Pt3Ni8Nb in P3m1, trigonal | r2SCAN | saturation magnetisation μ_0M_s: 0.37 T | spin polarization at the Fermi level: -34 %
ZnSnGePAs in P1 | PBEsol | Debye temperature from elastic constants: 301.4 K
glassy Ge-Ga-Sn-W-O (cation ratio Ge:Ga:Sn:W = 30:25:25:20) | r²SCAN+rVV10 (remark: a learned potential made the glass) | harmonic specific heat at 500 K: 0.480 kJ/(kg K) | harmonic specific heat at 600 K: 0.499 kJ/(kg K)
Al4Co5Ta in P4/mmm, tetragonal, under 12 GPa | r2SCAN | ΔV/V0: -5.030 %
Ti in Fmmm, orthorhombic | r2SCAN | ε2^inter(0.5 eV): 65 | ε2^inter(0.75 eV): 35 | ε2^inter(1 eV): 28 | ε2^inter(1.25 eV): 22 | ε2^inter(1.5 eV): 24 | ε2^inter(2 eV): 12
GaAu2CuSc4 in R-3m, rhombohedral | r2SCAN | DOS at EF: 0.59 per eV per atom
Ni2BaGe2 in I4/mmm, tetragonal | r2SCAN | occupation n_5p per Ba atom: 6.0 | occupied Ba 5p band centre relative to EF: -13.71 eV | occupation n_3d per Ni atom: 8.9 | occupied Ni 3d band centre relative to EF: -2.12 eV | occupation n_4s per Ge atom: 1.6 | occupied Ge 4s band centre relative to EF: -8.84 eV
Al2Sr3Si4 in C2/m, monoclinic | r2SCAN | aluminum electric field gradient (Vzz): 1.77 ×10²¹ V/m² | η of the EFG at Al: 0.86 | magnitude of the Al quadrupole coupling constant: 6.29 MHz | position of the highest-frequency peak in the aluminum NQR spectrum: 1.70 MHz
PtTiO4 in I41md, at 300 K | r2SCAN | percentage ratio of third-order to harmonic forces under classical thermal sampling: 13 | percent of heat-carrying phonon scattering due to four-phonon processes: 6 | wave-like tunneling share of κL in percent: 4
Mo2NbTi6 in P-3m1, trigonal | r2SCAN | Ti 3d PDOS at EF (states/eV/Ti atom): 0.97 | Nb 4d PDOS at EF (states/eV/Nb atom): 0.66 | Mo 4d PDOS at EF (states/eV/Mo atom): 0.54
Ga2CuPdY in I-4m2, tetragonal | r2SCAN | colour parameter L*: 82 | color coordinate a*: 3 | b*: 28 | CIELAB chroma C*: 28
InGaZnO4(11-20)/PbS(111) | r²SCAN+rVV10 with HSE06 band edges | hole barrier from InGaZnO4 into PbS: -2.40 eV
Ru(0001)/1L WSSe (Se side down) contact | r²SCAN+rVV10 | Wad (unrelaxed): 1.191 J/m2 | out-of-plane spacing between the 2D layer and the electrode: 2.482 Å | contact work function: 5.163 eV | sheet-induced vacuum level shift: -0.203 eV
AlGaS3 in Cc, monoclinic | r2SCAN | K0: 37 GPa
IrBaH5 in Pna21, orthorhombic | r2SCAN | hole effective mass along c: 2.0 mₑ | effective mass of holes in the a direction: 25 mₑ | hole eff. mass (b direction): 39 mₑ
AlIn3As2P2 in Cmm2, orthorhombic | r2SCAN | V/N: 26 Å3/atom
Im-3m Fe(110) on Pmn21 Cu2ZnSiS4(010) | r²SCAN+rVV10 | shortest film–substrate distance: 2.27 Å | interface dipole: 0.08 eV
SnIn15MgK15O32 in Cm, monoclinic | r2SCAN | V/N: 14 Å3/atom
Na(100) on top of Y3Ge4(001) | r²SCAN+rVV10 | work of interfacial separation: 0.947 J/m2 | shortest film–substrate distance: 2.93 Å | contact potential difference (CPD): -1.81 eV
V3TiN4 in Pm-3m, cubic, (100) facet, V2N2-terminated, with TiVN2 beneath and, on the other side, TiVN2-terminated, with V2N2 beneath | r2SCAN | average surface energy of the two slab faces: 1.43 J/m2 | mean direction-averaged surface stress (tensile positive): 4.3 N/m
TiRhSi in Pnma | r2SCAN | electron–phonon mass-enhancement parameter λ: 0.72 | share of the total EPC constant due to the three lowest-frequency phonon branches: 19 % | superconducting critical temperature Tc: 6.2 K | Tc^aniso: 6.7 K | Tc (McMillan): 6.6 K | superconducting transition temperature from the Allen–Dynes formula: 6.8 K
CoCaTeO6 in Cc, monoclinic | r²SCAN+U | shear modulus G: 60.5 GPa | E: 155 GPa | ν: 0.28 | D_calc: 4.87 g/cm^3 | B: 108 GPa | universal anisotropy: 0.82
Ni2PtF8 in C2/m, (001) surface, 4.2 Å film | MACE-MPA-0 (machine-learned potential) (remark: not the ground state) | surface energy σ: 0.3 J/m2
SnNiZr4 in P4/mcc, tetragonal | r2SCAN | ρ × λ (worst axis): 24.9 ×10⁻¹⁶ Ω m² | current spin polarisation P: 8 %
Ag4ZnMgSi2S8 in Amm2, orthorhombic | HSE06 | calculated band gap Eg: 2.4 eV
Al4NiPtRh2 in R-3m, rhombohedral, [1-100], [0001] shear strain component = +3% | r2SCAN | lowest zone-center optical phonon frequency (negative if imaginary): 99.14 1/cm
Al3Fe in P42/mnm, tetragonal | r²SCAN shifted to the HSE06 gap | calculated energy difference ΔE (absorption onset minus band gap): 0.81 eV | direct optical absorption onset E_onset at 10 μm⁻¹: 1.53 eV | α_dir(589 nm): 25 per μm | maximum theoretical PV efficiency for a 0.5-micrometer-thick absorber (direct absorption only): 10.3 %
Zn2IrV in F-43m, cubic | r2SCAN | K0: 200 GPa
Fe2ScB2 in I4/mmm, tetragonal | r2SCAN | optical dielectric constant (real part, 633 nm): -1.7 | optical dielectric constant (imaginary part, 633 nm): 25
Ho2CuS2O14Te2 in P-1, triclinic | r²SCAN shifted to the HSE06 gap (remark: 4f levels left out) | direct optical absorption onset E_onset at 1 μm⁻¹: 4.69 eV | calculated energy difference ΔE (absorption onset minus band gap): 0.35 eV | α_dir(589 nm): 0.00 per μm | maximum theoretical PV efficiency for a 0.5-micrometer-thick absorber (direct absorption only): 0.0 %
SnGa3In4Ba2 in P-4m2, tetragonal | r2SCAN | Sn 5p PDOS at EF (states/eV/Sn atom): 0.20
Au7Pt3 in C2/m, monoclinic | r2SCAN | average volume of platinum atoms by Bader partitioning: 17.1 Å³ | average volume of gold atoms by Bader partitioning: 16.7 Å³